DFT results

Compound; Space group; Case; Functional; Remark; Substitution energy E_sub [eV]
chalcopyrite AgAlS2; I-42d; Na substituting for Ag, 1 in 10; DFT-PBEsol; -; -1.6
Ruddlesden–Popper Sr3Ti2O7; #139; silicon substitutional on titanium, 1/8 substitution; DFT-PBEsol; -; 1.5
FeCo2Ga; #225; indium substitutional on iron, 1/8 substitution; OFR2; doubtful: it includes the strain energy of another functional's geometry; 1.5
Y3ScO6; #148; arsenic substitutional on scandium (site 1 of 2), 1/4 substitution; DFT-HSE06; -; 8.1
SrLa2Ag; #99; yttrium substitutional on strontium, 1/8 substitution; PET-OMAD-S (machine-learned potential); doubtful: it relaxed to a cell whose proportions differ from the given one's by over 8%; 0.1
Ba2ScAsO6; Fm-3m; Sn substituting for As, 1 in 4; DFT-r2SCAN; -; 0.4
Ti3SnO8; #3; phosphorus substitutional on oxygen (site 2 of 4), 1/16 substitution; MACE-MPA-0 (machine-learned potential); -; 6.5
VPd3; Pm-3m; Mg substituting for Pd, 1 in 24; DFT-PBEsol; doubtful; -0.1
Nb2Fe3Co; #166; manganese substitutional on cobalt, 1/4 substitution; DFT-HSE06; -; 1.1
ordered GaP0.25As0.75; #8; tellurium substitutional on arsenic (site 6 of 6), 1/12 substitution; DFT-PBEsol; doubtful; 1.0
Y2Pt2Sn; #127; iron substitutional on platinum, 1/12 substitution; DFT-r2SCAN; doubtful: it includes the strain energy of another functional's geometry; 3.8
epsilon-iron monosilicide; -; rhodium substitutional on iron, 1/32 substitution; SCAN+rVV10; doubtful: it includes the strain energy of another functional's geometry; -0.3
Bi2OS2; #72; lead substitutional on bismuth, 1/12 substitution; DFT-PBEsol; -; 0.8
Fe2CoPd9; #123; zinc substitutional on cobalt, 1/4 substitution; DFT-PBEsol; -; -1.6
Ta2GeO6; Cc; Se substituting for O (site 4 of 6), 1 in 24; TM; doubtful: it includes the strain energy of another functional's geometry; 6.1
BaPd5; #191; cesium substitutional on barium, 1/6 substitution; MACE-MPA-0 (machine-learned potential); -; 2.8
RbGaPH; #156; cesium substitutional on rubidium, 1/9 substitution; DFT-r2SCAN; -; 0.1
Ba2LaRuO6; #148; bromine substitutional on oxygen, 1/18 substitution; DFT-PBEsol; not the ground state; 2.0
Mg3Y3Rh2Zn; #157; titanium substitutional on yttrium, 1/9 substitution; DFT-PBEsol; -; 1.3
Sr2In; #157; mercury substitutional on indium (6-fold site), 1/9 substitution; r²SCAN+D3(BJ)-ATM; -; 0.0
YScIn6; #123; cadmium substitutional on indium (next to 8 In and 4 Y), 1/24 substitution; DFT-r2SCAN; -; 0.1
Ti5GeSb2; #15; indium substitutional on germanium, 1/4 substitution; DFT-PBEsol; -; 1.8
ordered BiOCl0.5Br0.5; #99; lead substitutional on bismuth (site 2 of 2), 1/8 substitution; LAK; doubtful: it includes the strain energy of another functional's geometry; 1.0
CaGe2O5; #55; nickel substitutional on germanium (6-fold site), 1/8 substitution; DFT-HSE06; -; 3.1